{"compound": "Ca2Au2SiAs", "space_group": "P-6m2", "method": "r2SCAN+rVV10", "cell volume (Z = 1) [Å³]": 131.6, "volume per atom [Å³]": 21.93}
{"compound": "Be₂S₅Zn₃", "space_group": "R3m", "method": "SevenNet-0 (machine-learned potential)", "cell volume (hexagonal axes, 30 atoms) [Å³]": 537.6}
{"compound": "BiNiZr", "space_group": "F4̄3m", "method": "r²SCAN", "cell volume (Z = 4) [Å³]": 243.0}
{"compound": "Hf₂MgMnO₆", "space_group": "R3", "method": "r2SCAN+U", "cell volume (hexagonal axes) [Å³]": 354.6, "number of formula units Z": 3, "volume per atom [Å³]": 11.82}
{"compound": "ScBr2I", "space_group": "C2/m", "method": "r2SCAN+D3(BJ)", "cell volume (16 atoms) [Å³]": 532.3}
{"compound": "IrB", "space_group": "P-6m2", "method": "r²SCAN", "cell volume [Å³]": 21.52, "number of formula units Z": 1}
{"compound": "Co₂LiSi", "space_group": "Fm3̄m", "method": "r²SCAN", "cell volume [Å³]": 158.2, "number of atoms in the cell": 16, "volume per atom [Å³]": 9.889}
{"compound": "Ga3P2As", "space_group": "I-4m2", "method": "SevenNet-l3i5 (machine-learned potential)", "cell volume (Z = 2) [Å³]": 260.2}
{"compound": "ordered Ge₀.₃₇₅Sn₀.₃₇₅Si₀.₂₅", "space_group": "Cm", "method": "SevenNet-l3i5 (machine-learned potential)", "cell volume (16 atoms) [Å³]": 424.4}
{"compound": "LaMnGe3", "space_group": "I4mm", "method": "r²SCAN", "cell volume [Å³]": 201.6, "number of atoms in the cell": 10, "volume per atom [Å³]": 20.16}
{"compound": "B2AsSb", "space_group": "P3m1", "method": "GGA-PBEsol", "cell volume (4 atoms) [Å³]": 63.02}
{"compound": "B1 FRb", "method": "GGA-PBEsol", "cell volume [Å³]": 176.3, "number of atoms in the cell": 8}